DFT results

1. strontium rhodium boride SrRh₂B₂ (space group Fddd): r2SCAN+SOC (remark: The undoped crystal's own electrons and holes change the coefficient by 10 μV/K or more up to 10²¹ per cm³ at 300 K, up to 10²¹ at 600 K and up to 10²¹ at 900 K, and the second set's often at heavier doping and lower temperature too. Those values hang on the overlap, and on giving electrons and holes the same relaxation time. r2SCAN can close a real gap. HSE06 gives these bands no gap) intrinsic a-axis thermopower at 300 K -6 uV/K, intrinsic a-axis thermopower at 600 K -18 uV/K, intrinsic a-axis thermopower at 900 K -33 uV/K, intrinsic b-axis thermopower at 300 K 21 uV/K, intrinsic b-axis thermopower at 600 K 39 uV/K, intrinsic b-axis thermopower at 900 K 49 uV/K
2. La₂Ti₂O₅Se₂ (space group C2/m): HSE06+SOC undoped Seebeck coefficient along the best-conducting direction at 900 K 262 uV/K, zero-doping Seebeck coefficient at 900 K in the second most conductive principal direction 288 uV/K
3. strontium tin sulfide SrSnS₂ (space group Cm): r2SCAN+SOC (remark: The undoped crystal's own electrons and holes change the coefficient by 10 μV/K or more up to 10¹⁸ per cm³ at 900 K, and the second set's often at heavier doping and lower temperature too. Those values hang on the gap, and on giving electrons and holes the same relaxation time. r2SCAN usually makes a gap too narrow. HSE06 gives these bands a gap of 0.82 eV) undoped Seebeck coefficient along the third-best conducting direction at 300 K 339 uV/K, undoped Seebeck coefficient along the third-best conducting direction at 600 K 208 uV/K, undoped Seebeck coefficient along the third-best conducting direction at 900 K 150 uV/K
4. TlSe-type TlInSe₂: HSE06+SOC intrinsic a-axis thermopower at 600 K 192 uV/K, intrinsic a-axis thermopower at 900 K 135 uV/K, Seebeck tensor component Scc at 600 K without doping -598 uV/K, Seebeck tensor component Scc at 900 K without doping -452 uV/K
5. CuHg2AlS4 (space group I-4): HSE06+SOC intrinsic a-axis thermopower at 900 K -534 uV/K, Seebeck tensor component Scc at 900 K without doping -503 uV/K
6. wurtz-kesterite Ag₂CdSnS₄: HSE06+SOC Seebeck coefficient at zero doping and T = 900 K -676 uV/K
7. Ag₂Ga₂Te₃S (space group C2): r2SCAN+SOC (remark: The undoped crystal's own electrons and holes change the coefficient by 10 μV/K or more up to 10¹⁸ per cm³ at 900 K, and the second set's often at heavier doping and lower temperature too. Those values hang on the gap, and on giving electrons and holes the same relaxation time. r2SCAN usually makes a gap too narrow. HSE06 gives these bands a gap of 1.32 eV) Seebeck coefficient at zero doping and T = 600 K -485 uV/K, Seebeck coefficient at zero doping and T = 900 K -345 uV/K
8. BiSb₃S₆ (space group P2₁/m): r2SCAN+SOC (remark: The undoped crystal's own electrons and holes change the coefficient by 10 μV/K or more up to 10¹⁹ per cm³ at 900 K, and the second set's often at heavier doping and lower temperature too. Those values hang on the gap, and on giving electrons and holes the same relaxation time. r2SCAN usually makes a gap too narrow. HSE06 gives these bands a gap of 1.24 eV) undoped Seebeck coefficient along the best-conducting direction at 600 K -522 uV/K, undoped Seebeck coefficient along the best-conducting direction at 900 K -331 uV/K, zero-doping Seebeck coefficient at 600 K in the second most conductive principal direction -441 uV/K, zero-doping Seebeck coefficient at 900 K in the second most conductive principal direction -258 uV/K, undoped Seebeck coefficient along the third-best conducting direction at 600 K -220 uV/K
9. lanthanum copper selenide LaCuSe₂ (space group P2₁/c): HSE06+SOC Seebeck coefficient at zero doping and T = 900 K -42 uV/K
10. scandium iridium silicide ScIr₃Si₇ (space group R3̄c): HSE06+SOC intrinsic a-axis thermopower at 300 K -67 uV/K, intrinsic a-axis thermopower at 600 K -61 uV/K, intrinsic a-axis thermopower at 900 K -39 uV/K, Seebeck tensor component Scc at 300 K without doping 18 uV/K, Seebeck tensor component Scc at 600 K without doping 28 uV/K, Seebeck tensor component Scc at 900 K without doping 29 uV/K
11. Bi₂GeTe₄ (space group R3̄m): r2SCAN+SOC (remark: The undoped crystal's own electrons and holes change the coefficient by 10 μV/K or more up to 10¹⁹ per cm³ at 300 K, up to 10²⁰ at 600 K and up to 10²⁰ at 900 K, and the second set's often at heavier doping and lower temperature too. Those values hang on the gap, and on giving electrons and holes the same relaxation time. r2SCAN usually makes a gap too narrow. HSE06 gives these bands a gap of 0.07 eV) intrinsic a-axis thermopower at 300 K -7 uV/K, intrinsic a-axis thermopower at 600 K 40 uV/K, intrinsic a-axis thermopower at 900 K 33 uV/K, Seebeck tensor component Scc at 300 K without doping 200 uV/K, Seebeck tensor component Scc at 600 K without doping 302 uV/K, Seebeck tensor component Scc at 900 K without doping 264 uV/K
12. ordered CdTe₀.₇₅S₀.₂₅ (space group Pmm2): HSE06+SOC Seebeck coefficient at zero doping and T = 600 K -613 uV/K, Seebeck coefficient at zero doping and T = 900 K -423 uV/K
13. silver cadmium gallium telluride AgCdGaTe₃ (space group Cm): r2SCAN+SOC (remark: The undoped crystal's own electrons and holes change the coefficient by 10 μV/K or more up to 10¹⁹ per cm³ at 600 K and up to 10¹⁹ at 900 K, and the second set's often at heavier doping and lower temperature too. Those values, of which some even have their sign reversed, hang on the gap, and on giving electrons and holes the same relaxation time. r2SCAN usually makes a gap too narrow. HSE06 gives these bands a gap of 0.61 eV) undoped Seebeck coefficient along the third-best conducting direction at 300 K -426 uV/K, undoped Seebeck coefficient along the third-best conducting direction at 600 K -279 uV/K, undoped Seebeck coefficient along the third-best conducting direction at 900 K -245 uV/K
14. copper magnesium selenide Cu₂MgSe₂ (space group R3̄m): HSE06+SOC intrinsic a-axis thermopower at 900 K -530 uV/K, Seebeck tensor component Scc at 900 K without doping -467 uV/K
15. tantalum antimonide TaSb₂ (space group C2/m): r2SCAN+SOC (remark: The undoped crystal's own electrons and holes change the coefficient by 10 μV/K or more up to 10²⁰ per cm³ at 300 K, up to 10²¹ at 600 K and up to 10²¹ at 900 K, and the second set's often at heavier doping and lower temperature too. Those values, of which some even have their sign reversed, hang on the overlap, and on giving electrons and holes the same relaxation time. HSE06 gives these bands no gap) undoped Seebeck coefficient along the third-best conducting direction at 300 K -15 uV/K, undoped Seebeck coefficient along the third-best conducting direction at 600 K -24 uV/K, undoped Seebeck coefficient along the third-best conducting direction at 900 K -21 uV/K
16. CoSb2 (space group Pnnm): HSE06+SOC Seebeck tensor component Scc at 300 K without doping -2 uV/K, Seebeck tensor component Scc at 600 K without doping -3 uV/K, Seebeck tensor component Scc at 900 K without doping -5 uV/K
17. Al₂GeS (space group I4̄2d): HSE06+SOC intrinsic a-axis thermopower at 900 K -568 uV/K, Seebeck tensor component Scc at 900 K without doping -487 uV/K
18. MgSb₄Se₇ (space group C2/m): HSE06+SOC Seebeck coefficient at zero doping and T = 300 K -330 uV/K, Seebeck coefficient at zero doping and T = 600 K -246 uV/K, Seebeck coefficient at zero doping and T = 900 K -188 uV/K
19. magnesium phosphide MgP₄ (space group P2₁/c): HSE06+SOC Seebeck coefficient at zero doping and T = 900 K -50 uV/K
20. SrCaZnAsP (space group Cmc2₁): HSE06+SOC intrinsic a-axis thermopower at 900 K -477 uV/K, intrinsic b-axis thermopower at 900 K 234 uV/K, Seebeck tensor component Scc at 900 K without doping 144 uV/K
21. L21 Fe₂NbAl: r2SCAN+SOC (remark: The undoped crystal's own electrons and holes change the coefficient by 10 μV/K or more up to 10¹⁸ per cm³ at 600 K and up to 10²⁰ at 900 K, and the second set's often at heavier doping and lower temperature too. Those values hang on the gap, and on giving electrons and holes the same relaxation time) Seebeck coefficient at zero doping and T = 300 K -20 uV/K, Seebeck coefficient at zero doping and T = 600 K 116 uV/K, Seebeck coefficient at zero doping and T = 900 K 103 uV/K
22. Cu3PSe2S2 (space group Pmn21): r2SCAN+SOC (remark: The undoped crystal's own electrons and holes change the coefficient by 10 μV/K or more up to 10¹⁹ per cm³ at 900 K, and the second set's often at heavier doping and lower temperature too. Those values hang on the gap, and on giving electrons and holes the same relaxation time. r2SCAN usually makes a gap too narrow. HSE06 gives these bands a gap of 1.56 eV) intrinsic a-axis thermopower at 600 K -87 uV/K, intrinsic a-axis thermopower at 900 K -67 uV/K, intrinsic b-axis thermopower at 600 K -394 uV/K, intrinsic b-axis thermopower at 900 K -106 uV/K, Seebeck tensor component Scc at 600 K without doping -311 uV/K, Seebeck tensor component Scc at 900 K without doping -146 uV/K
23. calcium chromium nitride Ca₃CrN₄ (space group Pnma): r2SCAN+SOC Seebeck tensor component Scc at 900 K without doping -562 uV/K
24. tungsten germanide WGe₂ (space group Pnma): r2SCAN+SOC (remark: The undoped crystal's own electrons and holes change the coefficient by 10 μV/K or more up to 10²¹ per cm³ at 300 K, up to 10²¹ at 600 K and up to 10²¹ at 900 K, and the second set's often at heavier doping and lower temperature too. Those values hang on the overlap, and on giving electrons and holes the same relaxation time. HSE06 gives these bands no gap) Seebeck tensor component Scc at 600 K without doping -17 uV/K, Seebeck tensor component Scc at 900 K without doping -34 uV/K